Q: What does r²SCAN, harmonic give for LaNi3Cu2 in P6/mmm?
A: The band-edge frequency ratio f$_{upper}$/f$_{lower}$ of the first phononic bandgap calculated with r2SCAN (1 if no gap exists) is 1, the r2SCAN ZPE is 30.1 meV atom⁻¹ and the entropy of lattice vibrations at 298 K at the r2SCAN level is 205.2 J/(mol K).

Task: estimate the r²SCAN, harmonic result for Mg$_2$InPN$_4$ in Pmn2$_1$.
Answer: band-edge frequency ratio f$_{upper}$/f$_{lower}$ of the first phononic bandgap calculated with r2SCAN (1 if no gap exists) 1.12, r2SCAN ZPE 87.1 meV atom⁻¹ and entropy of lattice vibrations at 298 K at the r2SCAN level 113.6 J/(mol K)